Within r2SCAN+D3(BJ), MgMoN2 [R-3m] is found to have a DOS near EF (about ±0.2 eV) of 0.303 states/eV per atom and a Fermi velocity averaged over the Fermi surface of 4.587 10⁵ m/s.